Computed values

We ran r²SCAN on Sc2Cu2In [P42/mnm] and found that its number of electrons in occupied 5p states per In atom is 2.8 and its indium 5p band centre (filled states only, Fermi level at zero) is -2.43 eV. We ran r²SCAN on RbCO$_{2}$N$_{4}$ [No. 15] and found that its number of electrons in occupied 2p states per N atom is 2.9 and its occupied N 2p band center relative to the valence band maximum is -4.97 eV. We ran r²SCAN+rVV10 on FrGdS$_{4}$ [No. 125] and found that its number of electrons in occupied 5d states per Gd atom is 1.9, its number of electrons in occupied 4f states per Gd atom is 7.1, its occupied Gd 4f band center relative to the valence band maximum is -4.91 eV, its number of electrons in occupied 3p states per S atom is 4.5 and its occupied S 3p band center relative to the valence band maximum is -3.31 eV. When Y3ScIn [Cmcm] is calculated with r²SCAN, the number of electrons in occupied 4d states per Y atom is 2.1, the yttrium 4d band centre (filled states only, Fermi level at zero) is -1.11 eV, the number of electrons in occupied 3d states per Sc atom is 1.7, the scandium 3d band centre (filled states only, Fermi level at zero) is -0.89 eV, the number of electrons in occupied 5s states per In atom is 1.2 and the indium 5s band centre (filled states only, Fermi level at zero) is -5.69 eV.